Within HSE06 fit to orders, Cu2O(SeO4) (C2/c) (transition: Néel) is found to have a molecular-field Néel point (HSE06 fit to ordered spin states) of 55 K, a Weiss temperature θ from exchange constants fitted to HSE06 spin-configuration energies of -5 K, a spin-wave bandwidth (HSE06, total-energy mapping) of 41 meV and a HSE06 magnon velocity vm by the energy-mapping method of 5.7 km s⁻¹.
Cu2Y2O5 (Pna21) (transition: Néel) was studied in HSE06 fit to orders, where its molecular-field Néel point (HSE06 fit to ordered spin states) equals 47 K, its Weiss temperature θ from exchange constants fitted to HSE06 spin-configuration energies equals 46 K, its spin-wave bandwidth (HSE06, total-energy mapping) equals 47 meV and its HSE06 magnon velocity vm by the energy-mapping method equals 1.3 km s⁻¹.